DFT results

Y3Sc7Pt4 [C2/m, monoclinic] by DFT (r2SCAN) -> ρλ figure of merit along the worst transport axis 35.7 ×10⁻¹⁶ Ω m², spin polarization of the current 6 %
PbPa2O6 [P-3m1] by r2SCAN shifted to the HSE06 gap -> direct absorption onset at α = 1 μm⁻¹ 3.82 eV, computed offset of the absorption onset above the band gap 0.02 eV, direct absorption onset at α = 10 μm⁻¹ 4.50 eV, α at 589 nm (direct transitions only) 0.00 per μm, ideal solar cell efficiency for a 0.5 μm thick absorber with direct absorption only 0.2 %
Mg6CuAg [I4/mmm, tetragonal] by hybrid DFT (HSE06) -> mean atomic volume 19.9 Å3/atom
YMgPt4Ga2 [R-3m, rhombohedral] by DFT (r2SCAN) -> CIELAB lightness L* 84, a* coordinate in CIELAB color space -2, b* value 11, C* value in CIELAB color space 11